Computed values

We ran r2SCAN meta-GGA on NpLaN2Te [Cmcm, orthorhombic] and found that its electron mass (along c) is 1.1 m_e, its electron mass (along a) is 4.1 m_e and its electron mass (along b) is 23 m_e.

We ran r2SCAN+rVV10 on BiRaBS4 [C2/m, monoclinic] and found that its electron mass (along b) is 0.20 m_e, its electron mass (at 8° from c) is 9.3 m_e and its electron mass (at 8° from the normal to the bc plane) is 29 m_e.

When ordered AgBSe0.5S1.5 [C2, monoclinic] is calculated with r2SCAN meta-GGA, the electron mass (at 11° from the normal to the bc plane) is 0.31 m_e, the electron mass (along b) is 0.43 m_e and the electron mass (at 11° from c) is 0.47 m_e.

We ran r2SCAN+U on Co2BiAgF8 [Cmmm, orthorhombic] and found that its electron mass (along b) is 0.89 m_e, its electron mass (along c) is 1.2 m_e and its electron mass (along a) is 1.6 m_e.

When CaICl2 [P-1, triclinic] is calculated with r2SCAN+rVV10, the electron mass (at 5° from b) is 0.41 m_e, the electron mass (at 6° from a) is 5.8 m_e and the electron mass (at 2° from the normal to the ab plane) is 19 m_e.

When Pu2UK3S6 [C2/m, monoclinic] is calculated with r2SCAN+rVV10, the electron mass (along a) is 3.0 m_e and the electron mass (along b) is 6.8 m_e.

We ran r2SCAN meta-GGA on ZnAg3Na3Cl8 [R-3m, rhombohedral] and found that its electron mass (in the ab plane) is 0.38 m_e and its electron mass (along c) is 0.42 m_e.

We ran r2SCAN+rVV10 on TlBeGaBr4 [P21/m] and found that its electron mass (along b) is 0.48 m_e, its electron mass (at 6° from [10−1]) is 0.50 m_e and its electron mass (at 22° from the normal to the bc plane) is 0.81 m_e.

We ran r2SCAN+rVV10 on AuRbBr2Cl [I4/mmm, tetragonal] and found that its electron mass (in the ab plane) is 0.090 m_e.

We ran r2SCAN meta-GGA on InAg2NaF8 [I422, tetragonal] and found that its electron mass (in the ab plane) is 42 m_e and its electron mass (along c) is 28 m_e.

We ran r2SCAN+rVV10 on Ag3K2FrSb2 [R-3m, rhombohedral] and found that its electron mass (in the ab plane) is 0.22 m_e and its electron mass (along c) is 0.52 m_e.

When AgNaO [I4/mmm, tetragonal] is calculated with r2SCAN meta-GGA, the electron mass (in the ab plane) is 0.48 m_e and the electron mass (along c) is 1.4 m_e.

When InNaRbBr3 [P2_1/m, monoclinic] is calculated with r2SCAN+rVV10, the electron mass (along b) is 0.62 m_e, the electron mass (at 4° from the normal to the bc plane) is 1.1 m_e and the electron mass (at 4° from c) is 2.5 m_e.

We ran r2SCAN+rVV10 on Ba2US5H [Cmc2_1, orthorhombic] and found that its electron mass (along a) is 6.5 m_e and its electron mass (along c) is 11 m_e.

When C14H12ClIN2O3 [P-1, triclinic] is calculated with r2SCAN+rVV10, the electron mass (at 11° from a) is 2.9 m_e, the electron mass (at 12° from c) is 7.9 m_e and the electron mass (at 3° from the normal to the ac plane) is 32 m_e.

We ran r2SCAN+rVV10 on GaIn2Br3 [Immm, orthorhombic] and found that its electron mass (along a) is 0.24 m_e, its electron mass (along c) is 0.33 m_e and its electron mass (along b) is 0.33 m_e.

When PtNi2Na2O6 [C2/m, monoclinic] is calculated with r2SCAN+U, the electron mass (along [101]) is 1.8 m_e, the electron mass (along b) is 2.3 m_e and the electron mass (at 4° from [10−1]) is 12 m_e.

We ran r2SCAN+U on VIn2O5 [Cmcm, orthorhombic] and found that its electron mass (along a) is 2.4 m_e and its electron mass (along c) is 11 m_e.

We ran r2SCAN meta-GGA on RuScSbO6 [P4_2nm, tetragonal] and found that its electron mass (in the ab plane) is 3.4 m_e and its electron mass (along c) is 12 m_e.

When CoPbKBr5 [C2/c, monoclinic] is calculated with r2SCAN+U+rVV10, the electron mass (along b) is 7.5 m_e and the electron mass (at 5° from a) is 12 m_e.

We ran r2SCAN+U on WRb2Cl2F4 [C2/m, monoclinic] and found that its electron mass (along b) is 6.1 m_e.

We ran r2SCAN+rVV10 on SmNdRb2S4 [P2/m, monoclinic] and found that its electron mass (at 4° from the normal to the ab plane) is 0.72 m_e and its electron mass (across that direction) is 0.52 m_e.

We ran r2SCAN meta-GGA on ordered inverse spinel zinc orthotitanate and found that its electron mass (in the ab plane) is 2.4 m_e and its electron mass (along c) is 1.6 m_e.

When ordered BeTe0.5Se0.5 [I-42d, tetragonal] is calculated with r2SCAN meta-GGA, the electron mass (in the ab plane) is 0.37 m_e and the electron mass (along c) is 0.37 m_e.